DFT results

| Formula | Space group | Theory | Remark | Magnetic moment [μB/formula unit] |
|---|---|---|---|---|
| MnCdCsF6 | Imma | PBE+U | - | 0.00 |
| UPbBa2O6 | Fm-3m | r2SCAN+rVV10 | - | 0.00 |
| Ag4Al7 | C2/m | r²SCAN | - | 0.00 |
| Co7Mn | Pmm2 | GGA-PBE | doubtful; another spin order may be lower | 7.77 |
| IrRbPO6 | P312 | r²SCAN | another spin order may be lower | 2.71 |
| KH | Fm-3m | r²SCAN | - | 0.00 |
| CuK4P2S8 | P-1 | PBEsol+SOC | other calculations of this phase find no net moment | 1.00 |
| RhInSbO6 | P-31c | r²SCAN | - | 1.00 |